Computed values

Q: What does r²SCAN give for N on O's site next to a vacancy of O in monoclinic HfO2 (space group P21/c)?
A: The pair binding energy for N_{O} (q = +2) + Va_{O} (q = +2) -> (N_{O}–Va_{O}) (q = +4) (isolated defects minus complex) is -0.38 eV, the pair binding energy for N_{O} (q = +1) + Va_{O} (q = +2) -> (N_{O}–Va_{O}) (q = +3) (isolated defects minus complex) is 0.21 eV, the pair binding energy for N_{O} (q = -1) + Va_{O} (q = +2) -> (N_{O}–Va_{O}) (q = +1) (isolated defects minus complex) is 0.94 eV, the pair binding energy for N_{O} (q = -1) + Va_{O} (q = +1) -> (N_{O}–Va_{O}) (q = 0) (isolated defects minus complex) is 0.54 eV, the pair binding energy for N_{O} (q = -1) + Va_{O} (q = 0) -> (N_{O}–Va_{O}) (q = -1) (isolated defects minus complex) is 0.15 eV and the pair binding energy for N_{O} (q = -1) + Va_{O} (q = -1) -> (N_{O}–Va_{O}) (q = -2) (isolated defects minus complex) is -0.12 eV.

Task: estimate the r²SCAN result for N on C's site next to P on Si's site in 4H-SiC (space group P63mc).
Answer: pair binding energy for N_{C} (q = +1) + P_{Si} (q = +1) -> (N_{C}–P_{Si}) (q = +2) (isolated defects minus complex) -1.10 eV